Simulation summary

Crystal & Space group & System & Functional & Remark & Result \\
\hline
SrMg$_{5}$Al$_{2}$ & Immm & - & r2SCAN & - & real part of the relative permittivity at 633 nm -12; imaginary permittivity ε″ at 633 nm 32 \\
TeSe2 & C2 & - & DD-r²SCANH & - & calculated minimum direct band gap 1.692 eV \\
inverse perovskite Nd$_{3}$SnN & - & - & r²SCAN+rVV10 & - & imaginary part of the interband dielectric function at 3 eV 13; imaginary part of the interband dielectric function at 5 eV 9.8 \\
YLuH$_{2}$ClI$_{3}$ & P3m1 & (1,1) superlattice & r²SCAN+D3(BJ) & - & calculated bandgap energy 3.37 eV \\
Cu2MgO4 & I41/a & C on O's site & r²SCAN with HSE06 band edges & further charges may be stable & zero-phonon energy for hole capture at a centre of charge +1 1.12 eV; lattice relaxation energy for hole capture by the +1 charge state 0.18 eV; mean energy of the phonons coupled to hole capture by a centre of charge +1 51 meV; lower bound on the electron–phonon coupling strength (Huang–Rhys S) for hole capture at defect charge +1 3.5; classical nonradiative hole-trapping barrier (defect charge +1 before capture) 1.21 eV; luminescence peak if a centre of charge +1 captures a hole radiatively 0.94 eV \\
Pt$_{2}$CuIn & P4/mmm & - & r2SCAN & - & ω$_{p}$ 5.01 eV; r.m.s. Fermi speed 7.64 ×10⁵ m/s; resistivity–mean free path product (ρλ) 15.9 ×10⁻¹⁶ Ω m²; ħω_p,min 4.44 eV; highest plasma frequency ω$_{p}$ in any direction 6.00 eV; ρ$_{0λ}$ along the best axis 11.9 ×10⁻¹⁶ Ω m² \\
Ba$_{3}$BiRuIrO$_{9}$ & Cc & - & r2SCAN & - & volume per atom 15.1 A^3/atom \\
K$_{2}$SrThS$_{4}$ & P2/m & - & r²SCAN+rVV10 & - & conduction-band effective mass along b 0.59 m0; electron effective mass along [101] 0.66 m0; electron effective mass at 3° from [10$\bar{1}$] 2.9 m0 \\
La2Ni4AlSn3 & P-4m2 & - & r2SCAN & - & imaginary part of the interband dielectric function at 0.5 eV 66; imaginary part of the interband dielectric function at 0.75 eV 29; imaginary part of the interband dielectric function at 1 eV 21; imaginary part of the interband dielectric function at 1.25 eV 16; imaginary part of the interband dielectric function at 1.5 eV 15; imaginary part of the interband dielectric function at 2 eV 13 \\
BaSrOTe & P4/nmm & - & r²SCAN+rVV10 & - & mean Bader charge on barium atoms 1.39 e; mean Bader charge on strontium atoms 1.53 e; mean Bader charge on oxygen atoms -1.50 e; mean Bader charge on tellurium atoms -1.42 e \\
Ba$_{3}$SrTaNbO$_{9}$ & P3m1 & - & GW (G0W0 from HSE06) & - & calculated minimum direct band gap 5.431 eV \\
V12IrAl3 & Pmmm & - & r2SCAN & - & magnetization M 0.00 μB per atom \\